DFT results

Ca2Ir2ZnGa3 in Cm
functional: r²SCAN
density of states at the Fermi level with spin-orbit coupling: 0.47 per eV per atom

Ca<sub>2</sub>HgNAs in P4/mmm, tetragonal
functional: PET-OMAD-S (machine-learned potential)
single-crystal elastic constant C44: 41.59 GPa
Voigt-Reuss-Hill Poisson ratio ν<sub>VRH</sub>: 0.243
longitudinal acoustic velocity (polycrystalline average): 4.477 km s⁻¹
polycrystalline transverse sound velocity: 2.608 km s⁻¹
Θ<sub>D</sub> (elastic): 318.3 K

C17H22B10 in P-1
functional: PBEsol+D3(BJ)
remark: doubtful
CBM effective mass: 6.14 m_e

Hf<sub>0.51</sub>Zr<sub>0.29</sub>Lu<sub>0.12</sub>Ti<sub>0.08</sub>O<sub>x</sub> glass
functional: r2SCAN+rVV10
remark: a learned potential made the glass
harmonic c<sub>V</sub> at 500 K: 0.379 J/(g K)
harmonic c<sub>V</sub> at 600 K: 0.392 J/(g K)

K<sub>2</sub>PbBr<sub>4</sub> in Cmmm, orthorhombic
functional: r2SCAN+rVV10
V<sub>zz</sub>(K): -0.62 ×10²¹ V/m²
η of the EFG at K: 0.46
size of the K NMR quadrupolar coupling C<sub>Q</sub>: 0.908 MHz
highest-frequency K NQR line: 0.469 MHz
V<sub>zz</sub>(Pb): 5.19 ×10²¹ V/m²
η of the EFG at Pb: 0.47

UPCl10 in P-1
functional: r2SCAN+rVV10
average atomic basin volume of uranium from Bader analysis: 17.2 Å3
average atomic basin volume of phosphorus from Bader analysis: 5.8 Å3
average atomic basin volume of chlorine from Bader analysis: 30.8 Å3

Pt<sub>8</sub>In<sub>2</sub>As in P4/mmm, tetragonal
functional: the Boltzmann equation for a metal (r2SCAN, scaled by Ziman's formula, with PBEsol's spin-orbit correction)
electrical resistivity due to phonon scattering at 77 K in the Ziman approximation, using r2SCAN with any correction for spin-orbit interaction: 6.82 uOhm cm

Ba<sub>3</sub>Fe<sub>2</sub>WO<sub>9</sub> in P-3m1, trigonal
functional: r2SCAN+U
electron DOS mass m<sub>de</sub>: 5.5 m_e
N<sub>c</sub> at 300 K: 3.2e+20 cm^-3
spacing of the two lowest conduction bands in the spin channel of the CBM: 0.05 eV
hole effective mass m<sub>h</sub>*: 1.5 m_e
effective hole mass for density of states calculations: 4.3 m_e
hole effective density of states (Nv) at 300 K: 2.2e+20 cm^-3

P42/mnm MgF2(110) on Fdd2 Ag2O3(110)
functional: r2SCAN+rVV10 with HSE06 band edges
valence band offset (MgF<sub>2</sub> relative to Ag<sub>2</sub>O<sub>3</sub>): -2.89 eV
conduction band offset (MgF<sub>2</sub> relative to Ag<sub>2</sub>O<sub>3</sub>): 5.04 eV

Y<sub>6</sub>PtAu<sub>5</sub> in Immm, orthorhombic
functional: r²SCAN
Y 4d projected DOS at the Fermi level (states/eV per Y atom): 0.65
Pt 5d projected DOS at the Fermi level (states/eV per Pt atom): 0.19
Au 5d projected DOS at the Fermi level (states/eV per Au atom): 0.086

ZnCoRhO<sub>4</sub> in Imma, orthorhombic
functional: HSE06
calculated band gap E<sub>g</sub>: 2.53 eV

BiInO<sub>3</sub> in R3c, rhombohedral
functional: r²SCAN
formation energy from the elements: -1.54 eV atom⁻¹

solid hydrogen peroxide (HO) in P4<sub>1</sub>2<sub>1</sub>2, tetragonal, +1.6% biaxial strain in the (110) plane
functional: r2SCAN+D3(BJ)
calculated band gap E<sub>g</sub>: 5.46 eV

alpha-Sr2V2O7 in P-1, electrons
functional: HSE06+SOC
remark: The electrons are so heavy that they may hop rather than move in bands, which the calculation assumes
peak relaxation-time-normalized power factor at 300 K: 3.9 ×10¹⁰ W/(m K² s)
peak relaxation-time-normalized power factor at 600 K: 4.1 ×10¹⁰ W/(m K² s)

rock-salt ScSe
functional: r2SCAN with the coupling to phonons
Sommerfeld coefficient γ (r2SCAN, SOC-corrected where applicable): 6.94 mJ/(mol K²)

(01-1) CsBa<sub>3</sub>Ga<sub>5</sub>Se<sub>10</sub>Cl<sub>2</sub> surface in P1, triclinic
functional: r2SCAN+rVV10
surface energy per unit area: 0.47 J/m2

CsKZnO2 in I4mm
functional: r2SCAN+D3(BJ)
total (electronic + ionic) dielectric constant: 10.0

LaIr<sub>2</sub>P in Cmcm, orthorhombic
functional: r²SCAN
formation energy from the elements: -1.07 eV atom⁻¹

Cs<sub>2</sub>Bi<sub>2</sub>O<sub>5</sub> in P1, triclinic, -0.75% uniaxial strain along [100]
functional: GGA-PBEsol
volume per atom: 23.3 Å^3/atom

HfIr<sub>3</sub>/SiGe (110) Schottky contact
functional: r²SCAN
interfacial energy γ: -0.02 J/m2

(101) η-Ta<sub>2</sub>N<sub>3</sub> surface, outermost layer N, subsurface N and N
functional: r²SCAN
electron work function: 5.18 eV

Li<sub>2</sub>BaMnV<sub>2</sub>O<sub>8</sub> in P-3, trigonal, at 600 K
functional: r2SCAN+U
size of cubic forces relative to harmonic forces in per cent for classical thermal motion: 23
percent of heat-carrying phonon scattering due to four-phonon processes: 15
wave-like tunneling share of κ<sub>L</sub> in percent: 28

TmV6Sn6 in P6/mmm
functional: r²SCAN
average interband ε₂ between 800 and 2500 nm: 38

La2ScPd2 in P4/mbm
functional: r²SCAN
reflectance at 450 nm: 49 %
reflectance at 550 nm: 51 %
reflectance at 633 nm: 51 %
reflectance at 650 nm: 52 %